Calculated properties

Calculations on Ti<sub>3</sub>HfZn<sub>4</sub> (P4/mmm) with PBEsol yield a B<sub>0</sub> of 127 GPa.